cubic Au₄SnSb₃ (No. 221) by DFT (r2SCAN) → modulus of elasticity in shear 24.0 GPa, Young's modulus E 66.1 GPa, Poisson's coefficient ν 0.38, density 11.4 g/cm³, B 89.9 GPa, universal anisotropic index 7.8
Co3SeS5 (P21) by DFT (r2SCAN) → modulus of elasticity in shear 64 GPa, Young's modulus E 160 GPa
LaMoON2 (P21/c) by DFT (r2SCAN) → modulus of elasticity in shear 97.9 GPa, Young's modulus E 253 GPa, Poisson's coefficient ν 0.29, density 7.28 g/cm³, B 203 GPa, universal anisotropic index 0.12
orthorhombic Ca₆MgRh₂ (No. 71) by r²SCAN+rVV10 → modulus of elasticity in shear 17 GPa, Young's modulus E 43 GPa